Calculated properties

PBE run on ZnCdSe2 [P3m1] finished: cell volume V = 211.9 Å³, number of atoms in the cell = 8
rVV10 run on Bi₃SbSeTe₅ [Cm] finished: unit-cell volume (Z = 2) = 694.1 Å³
PBEsol run on Hf₂Ge₃SiN₈ [R3̄m] finished: volume of the unit cell (hexagonal axes, 42 atoms) = 451.6 Å³
MACE-MPA-0 (machine-learned potential) run on SiO2 [Fd-3m] finished: volume of the conventional unit cell (Z = 8) = 415.0 Å³, volume per atom = 17.29 Å³
PBEsol run on Ga₂Se₃ [I4₁md] finished: unit cell volume = 550.7 Å³, number of formula units Z = 4
r2SCAN run on B2 CoAl [Pm3̄m] finished: unit cell volume = 22.68 Å³, number of atoms in the cell = 2
r²SCAN+U run on LaGdCuTiO₆ [Pc] finished: cell volume = 241.6 Å³, number of atoms in the cell = 20, volume per atom = 12.08 Å³
r2SCAN run on MnPtAs [P4₂/mmc] finished: cell volume V = 109.4 Å³, number of formula units Z = 2